r²SCAN run on Sr2CuSn6 (Amm2) finished: width of hyperbolic range = 0.21 eV, mean interband ε2 from 800 to 2500 nm = 32
r²SCAN run on Mg2Ge2Sb3P (C2) finished: net moment = 0.0 μB per atom
r²SCAN+rVV10 run on Rb3LaBi2S6 (C2/m) finished: mean Bader basin volume (Rb) = 27.8 Å³, mean Bader basin volume (La) = 21.5 Å³, mean Bader basin volume (Bi) = 22.5 Å³, mean Bader basin volume (S) = 33.0 Å³
r²SCAN run on YbMgF4 (C2/c) finished: sunlight absorbed by an opaque piece = 95 %, daylight through a 10 nm film = 93 %, width of hyperbolic range = 0.00 eV, mean interband ε2 from 800 to 2500 nm = 0.38
r²SCAN + SOC run on SbAsSe3 (P21/m) (remark: The undoped crystal's own electrons and holes change the coefficient by 10 μV/K or more up to 10¹⁹ per cm³ at 600 K and up to 10²⁰ at 900 K, and the second set's often at heavier doping and lower temperature too. Those values, of which some even have their sign reversed, hang on the gap, and on giving electrons and holes the same relaxation time. r2SCAN usually makes a gap too narrow. HSE06 gives these bands a gap of 0.54 eV) finished: undoped Seebeck coefficient (best conducting, 300 K) = -128 μV/K, undoped Seebeck coefficient (best conducting, 600 K) = -60 μV/K, undoped Seebeck coefficient (best conducting, 900 K) = -37 μV/K, undoped Seebeck coefficient (second, 600 K) = -73 μV/K, undoped Seebeck coefficient (second, 900 K) = 2 μV/K
r²SCAN+rVV10 shifted to the HSE06 gap run on ReCO4N3H6 (P-1) finished: refractive index at long wavelengths = 1.80, electronic permittivity = 3.23, refractive index at 589 nm = 1.83, birefringence at long wavelengths = 0.119, birefringence at 589 nm = 0.125, Abbe number = 33
r²SCAN+rVV10 with HSE06 band edges run on cubic Ag(100)/cubic BaSe(100) (remark: this method failed a lab check: a barrier's change between two metals on one substrate) finished: electron barrier = 0.61 eV, hole barrier = 2.06 eV
r²SCAN run on GeSi (C2/m), at a temperature of 300 K finished: frequency below which heat is carried (50%) = 53 cm-1, frequency below which heat is carried (90%) = 113 cm-1
r²SCAN run on Sr2Cu4BiSb3 (P-4m2) finished: states at the Fermi level = 0.30 per eV per atom
vdW-DF3-opt2 run on C14 TiCr2 (P63/mmc) finished: lattice constant a = 4.843 Å, lattice constant c = 7.764 Å [experiment: a = 4.932, c = 7.961 Å (MgZn2 type (C14), high-temperature phase)]
r²SCAN with HSE06 band edges run on La4Al2O9 (P21/c), Mg atom occupying a La lattice site, 4e Wyckoff site, (x, y, z) = (0.47, 0.58, 0.19) finished: zero phonon line (electron capture at charge 0) = 4.35 eV, relaxation energy (electron capture at charge 0) = 1.51 eV, mean phonon energy (electron capture at charge 0) = 51 meV, lower bound on the Huang Rhys factor (electron capture at charge 0) = 29.5, classical barrier to nonradiative capture (electron capture at charge 0) = 1.35 eV, emission peak if radiative (electron capture at charge 0) = 2.85 eV
r²SCAN run on Ni19Ge12 (C2) finished: plasma frequency = 2.89 eV, rms Fermi velocity = 2.67 ×10⁵ m/s, resistivity times mean free path = 17.3 ×10⁻¹⁶ Ω m², lowest plasma frequency = 2.44 eV, highest plasma frequency = 3.13 eV, resistivity times mean free path along best axis = 15.6 ×10⁻¹⁶ Ω m²
r²SCAN run on PdSi2 (Cmce) finished: mean interband ε2 from 800 to 2500 nm = 28
r²SCAN+rVV10 run on NiTi2Te5 (Pm) finished: energy of formation = -0.7 eV per atom
r²SCAN+SOC run on Hf5Sb4 (P63/mcm) finished: volume = 22 Å³ per atom
r²SCAN run on Na3Tl3CoO8 (R-3m) finished: energy above hull = 56 meV/atom, cohesive energy = 3.62 eV/atom, density = 7.18 g/cm³, formation energy with spin-orbit coupling = -1.140 eV/atom